Computed values

Calculations on kyanite-type Al₂GeO₅ with DD-RSH-CAM with spin-orbit coupling yield a theoretical Eg of 8.12 eV. Calculations on Al₅As₄Sb [Imm2] (cell parameters taken from Ga₅As₄Sb) with PBEsol+D3(BJ) yield a theoretical Eg of 0.82 eV. Calculations on B2ONF [Cmcm] with HSE06 yield a theoretical Eg of 6.66 eV. Calculations on Cs3NbPo4 [I-43m] with HSE06 yield a theoretical Eg of 1.68 eV. Calculations on Y₅Sc₅Sn₆ [Amm2] with r2SCAN yield a theoretical Eg of 0.00 eV. With HSE06, we obtain for K₄OF₂ [Pbam] a theoretical Eg of 3.20 eV. Calculations on MnIn₂O₅ [Pnma] with HSE06 yield a theoretical Eg of 2.63 eV. With B3LYP, we obtain for Ca₁₀Ge₁₆B₆O₅₁ [Pba2] a theoretical Eg of 5.04 eV. With HSE06, we obtain for MgCdTe₂ [Amm2] a theoretical Eg of 2.23 eV. With HSE06, we obtain for PdAg₂ [P3̄m1] a theoretical Eg of 0.00 eV. Calculations on Ba6La2Fe4O15 [Cc] with HSE06 yield a theoretical Eg of 3.87 eV. With HSE06, we obtain for TiPtSi [F4̄3m] (under 8 GPa pressure) a theoretical Eg of 1.67 eV. Calculations on InAsTe₃ [P2₁/m] with HSE06 yield a theoretical Eg of 0.23 eV. With GW (G0W0@r2SCAN), we obtain for BaSrAgBi [F-43m] (+1.5% biaxial strain in the (111) plane) a theoretical Eg of 0.42 eV. Calculations on Mo₂RhIr [Pmmm] with HSE06 yield a theoretical Eg of 0.00 eV. With HSE06, we obtain for C₁₀H₁₆BrN₂S₄Sb [P1̄] a theoretical Eg of 3.54 eV.